First-principles data

r2SCAN + SOC gives KBaVO₄ in Pnma a r²SCAN energy gap with spin-orbit interaction of 4.41 eV.